| Compound | Space group | Method | Remark | Result |
|---|---|---|---|---|
| magnesium mercury zinc telluride MgHgZn₂Te₄ | P3m1 | MACE-MPA-0+D3(BJ) (machine-learned potential) | - | cell volume V 251.0 Å³; number of atoms in the cell 8 |
| lithium copper manganese telluride LiCuMnTe₂ | Fdd2 | r²SCAN | - | unit cell volume 963.6 Å³; number of atoms in the cell 40; volume per atom 24.09 Å³ |
| Nb-Au compound Nb₄Au₃ | P6/mmm | PET-MAD-S 1.6 (machine-learned potential) | - | volume of the conventional unit cell 125.0 Å³; number of atoms in the cell 7 |
| cesium rubidium chromium selenide CsRb₂Cr₃Se₆ | Cm | r2SCAN+rVV10 | - | unit cell volume 598.9 Å³; number of atoms in the cell 24; volume per atom 24.95 Å³ |
| RbLi₂TeF | P4/mmm | PBEsol | - | volume of the conventional unit cell (Z = 1) 114.4 Å³ |
| cesium thallium hafnium fluoride CsTlHfF₆ | P312 | r²SCAN | - | unit-cell volume 212.8 Å³; number of formula units Z 1 |
| SC16 GaAs | Pa-3 | r2SCAN+rVV10 | - | unit-cell volume (16 atoms) 333.0 Å³; volume per atom 20.81 Å³ |
| Ni-Co compound Ni₇Co | R3̄m | HSE06 | doubtful | conventional cell volume (hexagonal axes) 270.7 Å³; number of atoms in the cell 24 |
| barium selenide BaSe₂ | C2/c | r2SCAN+rVV10 | - | volume of the unit cell (Z = 4) 395.6 Å³ |
| gamma-LiAlO₂ | - | PBEsol | - | volume of the unit cell (Z = 4) 167.8 Å³ |
| calcium rhodium oxide CaRh₂O₄ | Pnma | PBE0 | - | volume of the unit cell 299.9 Å³; number of atoms in the cell 28 |
| CuAlO2 | R-3m | LAK | - | unit cell volume (hexagonal axes, 12 atoms) 113.9 Å³ |
| Ta-V-Sn compound TaVSn | Imma | MACE-MPA-0 (machine-learned potential) | - | unit-cell volume (12 atoms) 212.9 Å³ |
| SbVP₂Cl₂ | P6̄m2 | PBE+D3(BJ) | - | unit cell volume (Z = 1) 130.4 Å³ |
| cesium titanium chloride CsTiCl₄ | Amm2 | r2SCAN+U+rVV10 | - | unit cell volume 372.5 Å³; number of atoms in the cell 12 |
| ZrTi3S8 | Cmmm | PBE | - | unit cell volume (24 atoms) 497.4 Å³ |
| Sr₂SiF₈ | C2/m | HSE06 | - | cell volume V (Z = 2) 315.8 Å³ |
| lead zirconium oxide PbZrO₃ | P4mm | MACE-MPA-0 (machine-learned potential) | - | unit-cell volume 75.97 Å³; number of atoms in the cell 5; volume per atom 15.19 Å³ |
| α-NaS | - | PBE | - | unit cell volume (12 atoms) 275.4 Å³ |
| ScBO₃ | P2₁ | r²SCAN | - | cell volume (10 atoms) 92.80 Å³ |
| L21 NbRu₂Al | - | r²SCAN | - | volume of the conventional unit cell 233.2 Å³; number of atoms in the cell 16 |
| Fe-Co-Ni compound FeCoNi₃ | Cmcm | MACE-MPA-0 (machine-learned potential) | - | volume of the conventional unit cell 223.4 Å³; number of formula units Z 4 |
| Hg₂Cd₃S₄Se | R3m | PBEsol | - | unit cell volume (hexagonal axes, 30 atoms) 769.1 Å³ |
| NaLiBi2O6 | R3 | PBE | - | unit cell volume (hexagonal axes) 393.3 Å³; number of atoms in the cell 30; volume per atom 13.11 Å³ |